Calculated properties

## tetragonal Br5Cl2Pb2Rb3 (I4/mmm)
r²SCAN+rVV10 results
electron DOS effective mass: 1.0 m_e
effective conduction band density of states (300 K): 2.6e+19 per cm³
gap to the next-higher conduction band: 0.00 eV
hole effective mass: 0.32 m_e
DOS effective mass m*_DOS (holes): 0.73 m_e
effective density of states for holes at T = 300 K: 1.6e+19 per cm³

## monoclinic Au2O16S4Sr (C2/m)
DFT (r2SCAN) results
G-modulus: 17.8 GPa
elastic modulus: 42.8 GPa
Poisson coefficient: 0.20
mass per unit volume: 4.09 g/cm^3
bulk modulus −V(∂P/∂V): 16.7 GPa
AU: 2.7

## monoclinic AlBa3N3 (P2_1/c)
DFT (r2SCAN) results
bulk modulus: 64 GPa

## triclinic C20H12N4NiS8 (P-1), under 4 GPa pressure
PBEsol+DMFT results
maximum long-time d-shell magnetic moment in the paramagnetic phase: 0.188 μB
maximum equal-time d-shell moment: 0.999 μB
quasiparticle mass enhancement factor m*/mb: 1.089